We ran r²SCAN on the potassium calcium rhodium oxide K₂CaRhO₄ (space group P2/m) and found that its plasma frequency is 0.97 eV, its rms Fermi velocity is 1.26 ×10⁵ m/s, its resistivity times mean free path is 68.4 ×10⁻¹⁶ Ω m², its lowest plasma frequency is 0.57 eV, its highest plasma frequency is 1.19 eV and its resistivity times mean free path along best axis is 45.7 ×10⁻¹⁶ Ω m². When the yttrium scandium oxide Y₂Sc₆O (space group I4/mmm) is calculated with r²SCAN, the plasma frequency is 1.58 eV, the rms Fermi velocity is 1.39 ×10⁵ m/s, the resistivity times mean free path is 29.6 ×10⁻¹⁶ Ω m², the lowest plasma frequency is 1.35 eV, the highest plasma frequency is 1.69 eV and the resistivity times mean free path along best axis is 26.1 ×10⁻¹⁶ Ω m². We ran r²SCAN on the strontium molybdenum selenide SrMo₆Se₈ (space group R3̄) and found that its plasma frequency is 1.05 eV, its rms Fermi velocity is 1.28 ×10⁵ m/s, its resistivity times mean free path is 68.3 ×10⁻¹⁶ Ω m², its lowest plasma frequency is 1.01 eV, its highest plasma frequency is 1.13 eV and its resistivity times mean free path along best axis is 64.2 ×10⁻¹⁶ Ω m². When CaZn3Ga2 (space group Immm) is calculated with r²SCAN, the plasma frequency is 4.43 eV, the rms Fermi velocity is 7.79 ×10⁵ m/s, the resistivity times mean free path is 20.4 ×10⁻¹⁶ Ω m², the lowest plasma frequency is 3.99 eV, the highest plasma frequency is 5.12 eV and the resistivity times mean free path along best axis is 15.1 ×10⁻¹⁶ Ω m². When B11 AuTi is calculated with r²SCAN, the plasma frequency is 4.07 eV, the rms Fermi velocity is 4.60 ×10⁵ m/s, the resistivity times mean free path is 14.0 ×10⁻¹⁶ Ω m², the lowest plasma frequency is 3.04 eV, the highest plasma frequency is 4.50 eV and the resistivity times mean free path along best axis is 11.4 ×10⁻¹⁶ Ω m². When intermetallic Nb₁₄MoRu (space group Cmmm) is calculated with r²SCAN, the plasma frequency is 5.92 eV, the rms Fermi velocity is 4.70 ×10⁵ m/s, the resistivity times mean free path is 7.19 ×10⁻¹⁶ Ω m², the lowest plasma frequency is 4.89 eV, the highest plasma frequency is 7.08 eV and the resistivity times mean free path along best axis is 5.09 ×10⁻¹⁶ Ω m². We ran r2SCAN+rVV10 on Ba₆Sb₃O₂ (space group I4/mmm) and found that its plasma frequency is 1.55 eV, its rms Fermi velocity is 2.36 ×10⁵ m/s, its resistivity times mean free path is 56.5 ×10⁻¹⁶ Ω m², its lowest plasma frequency is 0.28 eV, its highest plasma frequency is 1.89 eV and its resistivity times mean free path along best axis is 38.2 ×10⁻¹⁶ Ω m². We ran r2SCAN+rVV10 on La₆Ge₂PN (space group P2₁/c) and found that its plasma frequency is 1.07 eV, its rms Fermi velocity is 1.71 ×10⁵ m/s, its resistivity times mean free path is 80.8 ×10⁻¹⁶ Ω m², its lowest plasma frequency is 0.89 eV, its highest plasma frequency is 1.16 eV and its resistivity times mean free path along best axis is 70.5 ×10⁻¹⁶ Ω m². When intermetallic La₄MgIn₁₂ (space group Im3̄m) is calculated with r²SCAN, the plasma frequency is 3.75 eV, the rms Fermi velocity is 4.92 ×10⁵ m/s and the resistivity times mean free path is 20.2 ×10⁻¹⁶ Ω m². We ran r²SCAN on the scandium vanadium carbide Sc₃VC₄ (space group Immm) and found that its plasma frequency is 1.84 eV, its rms Fermi velocity is 2.22 ×10⁵ m/s, its resistivity times mean free path is 35.7 ×10⁻¹⁶ Ω m², its lowest plasma frequency is 1.66 eV, its highest plasma frequency is 2.11 eV and its resistivity times mean free path along best axis is 26.8 ×10⁻¹⁶ Ω m². When intermetallic Mg₂RhSn₂ (space group C2/m) is calculated with r²SCAN, the plasma frequency is 4.71 eV, the rms Fermi velocity is 7.13 ×10⁵ m/s, the resistivity times mean free path is 16.9 ×10⁻¹⁶ Ω m², the lowest plasma frequency is 3.45 eV, the highest plasma frequency is 5.48 eV and the resistivity times mean free path along best axis is 13.4 ×10⁻¹⁶ Ω m². When YGeBi (space group Cmcm) is calculated with r2SCAN+rVV10, the plasma frequency is 5.54 eV, the rms Fermi velocity is 10.1 ×10⁵ m/s, the resistivity times mean free path is 18.5 ×10⁻¹⁶ Ω m², the lowest plasma frequency is 2.37 eV, the highest plasma frequency is 6.84 eV and the resistivity times mean free path along best axis is 13.8 ×10⁻¹⁶ Ω m². When the zirconium zinc antimonide Zr₅ZnSb₂ (space group I4/mcm) is calculated with r²SCAN, the plasma frequency is 2.59 eV, the rms Fermi velocity is 3.13 ×10⁵ m/s, the resistivity times mean free path is 24.3 ×10⁻¹⁶ Ω m², the lowest plasma frequency is 2.02 eV, the highest plasma frequency is 3.46 eV and the resistivity times mean free path along best axis is 14.5 ×10⁻¹⁶ Ω m². We ran r²SCAN on the yttrium cobalt aluminum silicide Y₂CoAl₄Si₂ (space group I4/mmm) and found that its plasma frequency is 3.05 eV, its rms Fermi velocity is 5.40 ×10⁵ m/s, its resistivity times mean free path is 29.1 ×10⁻¹⁶ Ω m², its lowest plasma frequency is 1.67 eV, its highest plasma frequency is 3.54 eV and its resistivity times mean free path along best axis is 21.5 ×10⁻¹⁶ Ω m². When the actinium platinum silicide Ac₃Pt₄Si₂ (space group C2/m) is calculated with r²SCAN, the plasma frequency is 3.14 eV, the rms Fermi velocity is 3.99 ×10⁵ m/s, the resistivity times mean free path is 23.0 ×10⁻¹⁶ Ω m², the lowest plasma frequency is 2.19 eV, the highest plasma frequency is 3.86 eV and the resistivity times mean free path along best axis is 17.4 ×10⁻¹⁶ Ω m². When intermetallic LaY₃Co (space group Pm3̄m) is calculated with r²SCAN, the plasma frequency is 2.50 eV, the rms Fermi velocity is 2.44 ×10⁵ m/s and the resistivity times mean free path is 21.0 ×10⁻¹⁶ Ω m².